DFT results

With r2SCAN, we obtain for Ni2Pt2Cu3 (C2/m) an electronic DOS at the Fermi energy of 0.66 per eV per atom. With r2SCAN, we obtain for BaEu2PtO5 (P-4b2) an electronic DOS at the Fermi energy of 0.55 per eV per atom. With r2SCAN, we obtain for Y2Ni2Pd (Immm) an electronic DOS at the Fermi energy of 0.81 per eV per atom. Calculations on InTaSe2 (P-6m2) with r2SCAN yield an electronic DOS at the Fermi energy of 0.39 per eV per atom. With r2SCAN, we obtain for Sr3Pt2Au2Ge4 (Immm) an electronic DOS at the Fermi energy of 0.46 per eV per atom. With r2SCAN, we obtain for LaNiAuAl2 (P4/nmm) an electronic DOS at the Fermi energy of 0.69 per eV per atom. With r2SCAN, we obtain for Sr2Mg4Zn3Ga (P-4m2) an electronic DOS at the Fermi energy of 0.59 per eV per atom. Calculations on LaCo2PN (Cmcm) with r2SCAN yield an electronic DOS at the Fermi energy of 0.59 per eV per atom. Calculations on Ni2TiGe (Fm-3m) with r2SCAN yield an electronic DOS at the Fermi energy of 0.53 per eV per atom. Calculations on Ba4Ga3Si20 (Pm-3n) with r2SCAN yield an electronic DOS at the Fermi energy of 0.59 per eV per atom. Calculations on Mg2Zr3TaN6 (C2/m) with r2SCAN yield an electronic DOS at the Fermi energy of 0.28 per eV per atom. With r2SCAN, we obtain for Ba2Pd3InGa4 (P-4m2) an electronic DOS at the Fermi energy of 0.68 per eV per atom.